First-principles data

As measured, OV (face-centred cubic, Fm-3m) has a formation enthalpy of -431.8 kJ/mol (298 K). We ran r2SCAN+U on OV (Cmcm, No. 63) and found that its ΔEf is -2.11 eV atom⁻¹.
When GaSb3Ta2 (P-4m2, No. 115) is calculated with DFT-r2SCAN, the ΔEf is -0.14 eV atom⁻¹.
When CaIn5 (Cmmm, No. 65) is calculated with DFT-r2SCAN, the ΔEf is -0.26 eV atom⁻¹.
We ran RPA@r2SCAN on Br3ClCsH2Rb (C2, No. 5) and found that its ΔEf is -1.27 eV atom⁻¹.